r²SCAN gives monoclinic Ga4In2N3Sb3 in Cm a cell volume V of 485.3 Å³, a number of formula units Z of 2 and a volume per atom of 20.22 Å³.
PBEsol gives tetragonal Li4WO4 in I4/m a unit cell volume (Z = 2) of 184.4 Å³.
PET-MAD-S 1.6+D3(BJ) (machine-learned potential) predicts that trigonal ZnCdCl3Br in P3m1 has a unit-cell volume of 142.4 Å³, a number of formula units Z of 1 and a volume per atom of 23.73 Å³.
r²SCAN predicts that tetragonal Ba2CdO3 in I4/mmm has a conventional cell volume of 227.1 Å³ and a number of atoms in the cell of 12.
r2SCAN+rVV10 gives orthorhombic TbSeBr in Pmmn a unit cell volume (Z = 2) of 184.6 Å³.
r2SCAN+rVV10 predicts that orthorhombic BaO6 (barium ozonide) in Ccce has a unit cell volume (28 atoms) of 400.7 Å³.
LDA gives rhombohedral Ga3B2NP4 in R3m a volume of the unit cell (hexagonal axes) of 437.8 Å³ and a number of formula units Z of 3.
r²SCAN predicts that monoclinic Sr2AlPaO6 in P2_1/c has a cell volume V of 266.0 Å³ and a number of formula units Z of 2.
r²SCAN gives rhombohedral Cs3AsO4 (caesium arsenate) in R3m a volume of the unit cell (hexagonal axes) of 576.2 Å³ and a number of formula units Z of 3.
r2SCAN+rVV10 predicts that orthorhombic Rb2NaScSb2 in Ibam has a unit-cell volume (Z = 4) of 871.0 Å³ and a volume per atom of 36.29 Å³.
r²SCAN gives hexagonal Mn5Ge3 in P6_3/mcm a unit-cell volume of 224.0 Å³ and a number of formula units Z of 2.
LDA gives rhombohedral MgTl2O2 in R-3m a volume of the conventional unit cell (hexagonal axes, Z = 3) of 237.2 Å³.
r²SCAN gives Li2SnO3 in C2/c a unit cell volume of 232.8 Å³, a number of atoms in the cell of 24 and a volume per atom of 9.700 Å³.
MACE-MPA-0+D3(BJ) (machine-learned potential) gives GaAlTe2Se in Cmc21 a unit cell volume of 527.3 Å³ and a number of atoms in the cell of 20.
HSE06+D3 gives ferroelectric thiourea (thiocarbamide) a unit cell volume (32 atoms) of 348.7 Å³.
r²SCAN predicts that hexagonal Ti6SnN3 in P6_3/mmc has a cell volume (20 atoms) of 262.2 Å³.